Simulation summary

GaAlO3 (space group R-3, rhombohedral) by DFT-PBEsol → min. optical phonon freq. at Γ (imag. as negative) 177.3 cm^-1, directionally averaged linear coefficient of thermal expansion (CTE) at room temperature 6.352 ppm/°C, in-plane (⊥ c) coefficient of linear thermal expansion at room temperature 5.807 ppm/°C, c-axis coefficient of thermal expansion (CTE) at room temperature 7.443 ppm/°C, thermodynamic Grüneisen parameter γth at room temperature 1.380, isobaric heat capacity Cp at room temperature 87.95 J/(mol K)
MgCrO4 (space group Cmcm) by DFT (r2SCAN) → min. optical phonon freq. at Γ (imag. as negative) 134.9 cm^-1, directionally averaged linear coefficient of thermal expansion (CTE) at room temperature 9.998 ppm/°C, thermodynamic Grüneisen parameter γth at room temperature 0.842, isobaric heat capacity Cp at room temperature 106.32 J/(mol K), standard entropy at 298.15 K 101.10 J/(mol K)
Sr2CuO2Br (space group R-3m) by PET-OMAD-S (machine-learned potential) → min. optical phonon freq. at Γ (imag. as negative) 56.35 cm^-1, directionally averaged linear coefficient of thermal expansion (CTE) at room temperature 13.55 ppm/°C, thermodynamic Grüneisen parameter γth at room temperature 1.258, isobaric heat capacity Cp at room temperature 134.40 J/(mol K), standard entropy at 298.15 K 194.58 J/(mol K)
SnGeSi2O8 (space group P2/m, monoclinic) by PET-OMAD-S (machine-learned potential) → min. optical phonon freq. at Γ (imag. as negative) 150.9 cm^-1, directionally averaged linear coefficient of thermal expansion (CTE) at room temperature 4.620 ppm/°C, thermodynamic Grüneisen parameter γth at room temperature 1.138, isobaric heat capacity Cp at room temperature 198.8 J/(mol K), standard entropy at 298.15 K 156.0 J/(mol K)
BaMg2P2 (space group Fddd, orthorhombic) by DFT (r2SCAN) → min. optical phonon freq. at Γ (imag. as negative) 44.29 cm^-1, directionally averaged linear coefficient of thermal expansion (CTE) at room temperature 11.56 ppm/°C, thermodynamic Grüneisen parameter γth at room temperature 1.251, isobaric heat capacity Cp at room temperature 114.50 J/(mol K), standard entropy at 298.15 K 153.25 J/(mol K)
Hf2TiC3 (space group I4/mmm, tetragonal) by PET-OMAD-S (machine-learned potential) → min. optical phonon freq. at Γ (imag. as negative) 125.0 cm^-1, directionally averaged linear coefficient of thermal expansion (CTE) at room temperature 6.803 ppm/°C, thermodynamic Grüneisen parameter γth at room temperature 1.752, isobaric heat capacity Cp at room temperature 113.82 J/(mol K), standard entropy at 298.15 K 113.28 J/(mol K)
MgS (space group P42/mnm) by DFT-PBEsol → min. optical phonon freq. at Γ (imag. as negative) 41.79 cm^-1, directionally averaged linear coefficient of thermal expansion (CTE) at room temperature 3.557 ppm/°C, thermodynamic Grüneisen parameter γth at room temperature 0.344, isobaric heat capacity Cp at room temperature 44.00 J/(mol K), standard entropy at 298.15 K 52.68 J/(mol K); vs observed: MgS (Fm-3m): heat capacity 45.6 J/(mol K) (298 K), standard entropy 50.33 J/(mol K) (298.15 K); MgS (cubic, Fm-3m): linear thermal expansion coefficient 14.6 10⁻⁶/K
NiGaSn (space group F-43m, cubic) by DFT-PBEsol → min. optical phonon freq. at Γ (imag. as negative) 152.0 cm^-1, directionally averaged linear coefficient of thermal expansion (CTE) at room temperature 14.42 ppm/°C, thermodynamic Grüneisen parameter γth at room temperature 1.923, isobaric heat capacity Cp at room temperature 73.95 J/(mol K), standard entropy at 298.15 K 107.58 J/(mol K)